Calculated properties

trigonal Ca2YS3 in P-3m1, no. 164 was studied in DFT-r2SCAN, where its volume of the unit cell equals 133.3 Å³ and its number of atoms in the cell equals 6. triclinic BiTeSe4 in P-1, no. 2 was studied in r2SCAN+D3(BJ), where its volume of the unit cell equals 165.4 Å³, its number of formula units Z equals 1 and its volume per atom equals 27.57 Å³. trigonal MgCdZnP2 in P3m1, no. 156 was studied in r2SCAN+rVV10, where its volume of the unit cell (Z = 1) equals 98.25 Å³. Within DFT-PBE, hexagonal WP2 in P63/mmc, no. 194 is found to have a volume of the unit cell (Z = 2) of 100.7 Å³. Within DFT-r2SCAN, K16Mo7O29 in Pm is found to have a volume of the unit cell of 1010 Å³ and a number of formula units Z of 1. monoclinic Cs2PbBr4 in C2/m, no. 12 was studied in r2SCAN+rVV10, where its volume of the unit cell (Z = 2) equals 542.9 Å³. HfZrO4 in P-4m2 was studied in BLYP, where its volume of the unit cell equals 71.17 Å³ and its number of atoms in the cell equals 6. Within DFT-r2SCAN, orthorhombic MgB7 in Imma, no. 74 is found to have a volume of the unit cell of 503.7 Å³ and a number of atoms in the cell of 64. tetragonal YAg2Si2 in I4/mmm, no. 139 was studied in DFT-r2SCAN, where its volume of the unit cell equals 183.8 Å³ and its number of atoms in the cell equals 10. Sr5MgSn2O in Cm was studied in DFT-PBEsol, where its volume of the unit cell (18 atoms) equals 527.7 Å³. orthorhombic perovskite MgTiO3 was studied in r2SCAN+U, where its volume of the unit cell (Z = 4) equals 197.2 Å³. Within r2SCAN+U, olivine-type LiNiPO4 is found to have a volume of the unit cell of 274.7 Å³ and a number of atoms in the cell of 28. monoclinic In2Sn2IBr5 in Cm, no. 8 was studied in r2SCAN+SOC, where its volume of the unit cell equals 748.4 Å³ and its number of formula units Z equals 2. InGa3P4 in Pmm2 was studied in DFT-r2SCAN, where its volume of the unit cell equals 172.1 Å³, its number of formula units Z equals 1 and its volume per atom equals 21.51 Å³. Within N12, rhombohedral La2Ru3Ni in R-3m, no. 166 is found to have a volume of the unit cell (hexagonal axes) of 322.3 Å³ and a number of atoms in the cell of 18. rhombohedral Rb3K2LiSb2 in R-3m, no. 166 was studied in DFT-HSE06, where its volume of the unit cell (hexagonal axes, 24 atoms) equals 962.0 Å³.